First-principles data

With r2SCAN+rVV10, we obtain for CsK2Sb [Fm-3m] a cell volume V (16 atoms) of 624.3 Å³ and a volume per atom of 39.02 Å³.
Calculations on Ca12Si3O16(OH)4 [P42/n] with DFT (PBEsol) yield a cell volume V (Z = 2) of 936.8 Å³ and a volume per atom of 12.01 Å³.
With r2SCAN+rVV10, we obtain for monoclinic Tl$_2$HgSnCl$_4$ [C2/m] a cell volume V (Z = 2) of 464.2 Å³.
Calculations on monoclinic In$_2$GaTeSe$_2$ [Cm] with r2SCAN+D3(BJ) yield a cell volume V of 717.6 Å³, a number of formula units Z of 4 and a volume per atom of 29.90 Å³.
With r2SCAN meta-GGA, we obtain for orthorhombic Sr$_4$Fe$_4$O$_{11}$ [Cmmm] a cell volume V (Z = 2) of 460.0 Å³.
With DFT (PBEsol), we obtain for cubic Li$_3$SbTe$_4$ [Pm$\bar{3}$m] a cell volume V of 203.8 Å³ and a number of atoms in the cell of 8.
With r2SCAN meta-GGA, we obtain for tetragonal BaMgMnN$_2$ [P4/nmm] a cell volume V of 151.6 Å³, a number of formula units Z of 2 and a volume per atom of 15.16 Å³.
Calculations on tetragonal Pt$_{12}$GaPbAl$_2$ [I4/mmm] with MACE-MPA-0 (machine-learned potential) yield a cell volume V (Z = 2) of 506.1 Å³.
Calculations on AuAlTiSe4 [I-4] with DFT (PBEsol) yield a cell volume V of 342.2 Å³, a number of formula units Z of 2 and a volume per atom of 24.44 Å³.
Calculations on orthorhombic FrTlCuF$_6$ [Imma] with r2SCAN meta-GGA yield a cell volume V (36 atoms) of 644.8 Å³.
Calculations on beta-cristobalite SiO$_2$ [I$\bar{4}$2d] with non-SCC DFTB (tight binding) yield a cell volume V of 169.0 Å³ and a number of formula units Z of 4.
Calculations on AgIn [P4/mmm] with PET-MAD-S 1.6 (machine-learned potential) yield a cell volume V of 40.49 Å³ and a number of atoms in the cell of 2.